Simulation summary

We ran r2SCAN+U on In2NpO6 (space group P42/mnm) and found that its net spin moment is 0.00 μB/atom.
We ran HSE06 hybrid DFT on the (010) facet of monoclinic AsFeO$_4$ (12.2 Å film) (remark: not the ground state) and found that its net spin moment is 0.83 μB/atom.
We ran r2SCAN+rVV10 on Ba$_2$Se$_6$Tl$_3$U (space group C2/m, monoclinic) and found that its net spin moment is 0.00 μB/atom.
When Nb5C4 (space group I4/m) is calculated with r2SCAN meta-GGA, the net spin moment is 0.00 μB/atom.